With r2SCAN+rVV10, we obtain for ottemannite Sn2S3 [Pnma] a net moment per formula unit of 0.00 μB.
Calculations on FeW [Pm-3m] with PBE yield a total spin moment of 1.82 μB per formula unit.
Calculations on orthorhombic Cr1 K1 O2 [Cmcm, orthorhombic] with r2SCAN+rVV10 yield a net magnetic moment of 0.00 μB/formula unit.
With r2SCAN+U, we obtain for Li7W5O16 [P1] a magnetic moment of 0.00 μB/formula unit.
Calculations on tetragonal Ba1 S1 Sb2 Ti2 [P4/mmm, tetragonal] with WC (remark: another spin order may be lower) yield a total magnetic moment per formula unit of 1.50 μB.
With PBE, we obtain for orthorhombic Co3 P3 Ti2 Zr1 [Ima2, orthorhombic] a net magnetisation per formula unit of 0.00 μB.
Calculations on hexagonal Ge1 Hf9 Mo4 [P63/mmc, hexagonal] with r²SCAN yield a total magnetization of 0.00 μB per formula unit.
With r2SCAN+rVV10, we obtain for tetragonal Li1 Ni1 O4 V1 [P4122, tetragonal] a total spin moment of 0.00 μB per formula unit.
Calculations on tetragonal H2 Rh1 Sr1 [P4/mmm, tetragonal] with r²SCAN yield a net magnetic moment of 0.00 μB/formula unit.
Calculations on orthorhombic Na3 O4 V1 [Pmn21, orthorhombic] with r²SCAN yield a magnetic moment per formula unit of 0.00 μB.
With HSE06+D3, we obtain for tetragonal Ag2 Ge1 Hg1 Te4 [I-4, tetragonal] a total magnetic moment per formula unit of 0.00 μB.
Calculations on Eu2ZnGe2OS6 [P-421m] with vdW-DF3-opt2 (remark: in its own antiferromagnetic order) yield a magnetic moment of 0.00 μB per formula unit.
With r2SCAN+rVV10, we obtain for monoclinic Ag2 Be1 S4 Si1 [Pc, monoclinic] a magnetic moment of 0.00 μB per formula unit.
With r²SCAN, we obtain for tetragonal As2 Li1 Ni2 [I4/mmm, tetragonal] a magnetic moment of 0.00 μB per formula unit.
Calculations on tetragonal K2 Po4 Rb2 Zr1 [I41/acd, tetragonal] with r²SCAN yield a total magnetic moment of 0.00 μB per formula unit.
Calculations on monoclinic Cu2 Ni1 S5 W1 [P21/m, monoclinic] with r2SCAN+rVV10 yield a net magnetic moment of 0.00 μB/formula unit.